Simulation summary

orthorhombic intermetallic ScPtAl2 (Cmcm, No. 63)
functional: r2SCAN
elastic constant (C44): 72.5 GPa
elastic constant (C55): 101 GPa
elastic constant (C66): 54.3 GPa

orthorhombic Y5ON4 (Immm, No. 71)
functional: r2SCAN
field gradient Vzz (O): 0.58 ×10²¹ V/m²
field gradient's asymmetry (O): 0.01
quadrupole coupling size (O): 0.359 MHz
highest NQR line (O): 0.108 MHz

wurtz-kesterite Ag2FeSiS4, at 300 K
functional: r2SCAN
median free path (heat carriers): 25 nm
median speed (heat carriers): 1.7 km/s
median lifetime (heat carriers): 15 ps

triclinic sodium lead sulfide (Na2Pb2S3) (P-1, No. 2), point defect Sn_Pb, 1 in 10
functional: HSE06
theoretical widest gap near the Fermi level: 1.809 eV
theoretical gap between filled and empty levels: 1.809 eV

rhombohedral cerium plutonium oxide (Ce6PuO12) (R-3, No. 148)
functional: r2SCAN+U
formation energy: -3.80 eV per atom

tetragonal intermetallic CrNi5Pd2 (I4/mmm, No. 139)
functional: r2SCAN
resistivity times mean free path along worst axis: 12.7 ×10⁻¹⁶ Ω m²
spin polarisation of current: 11 %

tetragonal hafnium palladium germanide (HfPd5Ge) (P4/mmm, No. 123)
functional: r2SCAN
interband ε2 (0.5 eV): 8.4
interband ε2 (0.75 eV): 16
interband ε2 (1 eV): 17
interband ε2 (1.25 eV): 23
interband ε2 (1.5 eV): 30
interband ε2 (2 eV): 35

hexagonal intermetallic TiAg2 (P6/mmm, No. 191)
functional: r2SCAN
mean Bader charge (Ti): 1.11 e
mean Bader charge (Ag): -0.56 e

monoclinic La4GeAsTe2 (P2/m, No. 10)
functional: HSE06
formation energy: -1.71 eV per atom

orthorhombic Ba2NbOS3 (Immm, No. 71)
functional: r2SCAN
bulk over shear modulus: 1.92
longitudinal sound speed: 5.06 km/s
transverse sound speed: 2.81 km/s
mean sound speed: 3.13 km/s
Debye temperature: 326 K
minimum lattice thermal conductivity: 0.73 W/(m K)

tetragonal Sr3AlO4F (I4/mcm, No. 140), CB electrons
functional: r2SCAN+SOC
Seebeck coefficient at 600 K (doping 1e+18 per cm³): -473 μV/K
Seebeck coefficient at 600 K (doping 1e+19 per cm³): -279 μV/K
Seebeck coefficient at 600 K (doping 1e+20 per cm³): -111 μV/K
Seebeck coefficient at 600 K (doping 1e+21 per cm³): -59 μV/K

BaIn2 (Imma)
functional: r2SCAN
vibrational free energy (50 K): 15 meV/atom
vibrational free energy (100 K): 6 meV/atom
vibrational free energy (200 K): -26 meV/atom
vibrational free energy (298 K): -70 meV/atom
vibrational free energy (600 K): -251 meV/atom
vibrational free energy (1000 K): -550 meV/atom

cubic intermetallic TaCoSn (F-43m, No. 216), on the lattice of VCoSn
functional: PBEsol
theoretical smallest direct gap: 1.502 eV

β-gallia, Li_Ga-H_i pair
functional: HSE06
transition level above valence band (+1/0): 1.05 eV
transition level below conduction band (+1/0): 3.14 eV
transition level above valence band (0/-1): 1.33 eV
transition level below conduction band (0/-1): 2.85 eV

orthorhombic CaYCuTe2Se (Cmcm, No. 63)
functional: r2SCAN+rVV10
theoretical band gap: 0.79 eV

monoclinic CdS2O3·2H2O (P2_1/c, No. 14)
functional: r2SCAN+rVV10
energy above hull: 39 meV/atom
cohesive energy: 3.72 eV/atom
density: 3.18 g/cm³